HoIn in Pm3̄m, no. 221
functional: DFT-r2SCAN
formation energy from the elements: -0.58 eV atom⁻¹